Computed values

- AgGaSSe$_{2}$Zn in P1: DFT (PBEsol) (remark: doubtful) directional harmonic mean hole mass ⟨1/m$_{h}$*⟩⁻¹ 0.897 mₑ
- monoclinic Pd$_{7}$Se$_{2}$ (10$\bar{1}$) on top of cubic CsPbF$_{3}$ (100): r2SCAN+rVV10 (remark: this method failed a lab check: work of separation) work of separation per unit area 0.64 J m-2
- AlBiF$_{6}$ in R$\bar{3}$, at a pressure of 16 GPa: hybrid DFT (HSE06) volume 11.0 Å3/atom
- BCaCo in P4/nmm: r2SCAN+rVV10 number of electrons in occupied 3d states per Co atom 7.9, band center ε_3d − E$_{F}$ of occupied Co states -2.38 eV, number of electrons in occupied 2p states per B atom 2.8, band center ε_2p − E$_{F}$ of occupied B states -3.37 eV
- CrRh$_{4}$(110) in I4/m, t$_{film}$ = 4.2 Å: DFT (PBEsol) total magnetic moment per atom 0.40 μB/atom
- LaS$_{4}$Sc$_{3}$ in Pm$\bar{3}$m, +1.5% isotropic strain within the (001) plane: DFT (r2SCAN) lowest q = 0 optical phonon frequency ν$_{opt}$ (minus sign if imaginary) 90.63 cm^-1
- BiCa$_{2}$O$_{6}$Zr in R3: DFT (r2SCAN) upper limit of the energy barrier to polarisation reversal 304 meV per atom, upper bound on the ideal switching field 50.2 MV/cm, energy of the nonpolar reference structure relative to the polar phase 304 meV per atom
- AgAuCa$_{4}$N in Cmcm: DFT (r2SCAN) Ag-site V$_{zz}$ 3.25 ×10²¹ V/m², quadrupole asymmetry parameter for silver 0.11, N-site V$_{zz}$ 1.14 ×10²¹ V/m², quadrupole asymmetry parameter for nitrogen 0.02, magnitude of the N quadrupole coupling constant 0.561 MHz, highest pure quadrupole resonance frequency of nitrogen 0.423 MHz
- Ag$_{4}$Ba$_{2}$CuGe$_{3}$ in P$\bar{4}$m2: DFT (r2SCAN) average DOS within approximately ±0.2 eV of the Fermi level 0.405 states/eV per atom
- BaCu$_{2}$F$_{8}$ in C2: hybrid DFT (HSE06) high-frequency dielectric constant ε$_{∞}$ 2.55, refractive index 1.60, birefringence 0.120, normal-incidence reflectivity from ε$_{∞}$ 0.053, optical polarizability 13.4 Å³ per formula unit
- MnTe$_{2}$Tl$_{2}$ in Ibam: r2SCAN+rVV10 VB1–VB2 splitting in the spin channel of the VBM 0.05 eV
- AlCaO$_{5}$Pa in C2/c: DFT (r2SCAN) hole effective mass m$_{h}$* at 8° from [100] 2.2 mₑ, hole effective mass along b 3.6 mₑ, valence-band hole effective mass at an angle of 8° to the reciprocal axis c* 4.3 mₑ